Computed values

Crystal	Space group	Method	Result
HfTaB2	Amm2	DFT-PBEsol	cell volume (8 atoms) 94.61 Å³
In₄N₂PAs	I4̄2m	r2SCAN+D3(BJ)	cell volume (16 atoms) 328.1 Å³; volume per atom 20.51 Å³